Simulation summary

Compound & Space group & Functional & Result \\
\hline
ZnAuPdSr & R3m, rhombohedral & DFT (r2SCAN) & cell volume V (hexagonal axes) 271.4 Å³; number of formula units Z 3 \\
Al$_5$Be$_{20}$Ni$_2$Mn$_3$ & Imm2, orthorhombic & DFT (r2SCAN) & cell volume V 553.2 Å³; number of atoms in the cell 60 \\
CrMoTi$_2$ & Pmma, orthorhombic & DFT (r2SCAN) & cell volume V (Z = 20) 1256 Å³ \\
Cd₄SeSTe₂ & Pm & DFT (PBEsol) & cell volume V (16 atoms) 483.0 Å³ \\
HgSiSe & P21/m & DFT (PBEsol) & cell volume V (Z = 2) 131.9 Å³; volume per atom 21.99 Å³ \\
Cd$_5$Ti$_4$N$_3$ & R3m, rhombohedral & DFT (r2SCAN) & cell volume V (hexagonal axes) 528.5 Å³; number of formula units Z 3 \\
1T-ZrSe2 & P-3m1 & r2SCAN+D3(BJ) & cell volume V 76.55 Å³; number of atoms in the cell 3 \\
InCuNiPd & Pmmm, orthorhombic & DFT (r2SCAN) & cell volume V (Z = 1) 56.44 Å³ \\
Li4ZnN2 & R-3m & DFT (PBEsol) & cell volume V (hexagonal axes, 21 atoms) 213.8 Å³ \\
AlTlBeSe$_4$ & I$\bar{4}$, tetragonal & BEEF-vdW & cell volume V 362.1 Å³; number of atoms in the cell 14 \\
manganese distannide (MnSn$_2$) & I4/mcm, tetragonal & optB86b-vdW & cell volume V 234.8 Å³; number of atoms in the cell 12 \\
Cr2F5 & C2/c & r2SCAN+U & cell volume V (28 atoms) 357.6 Å³ \\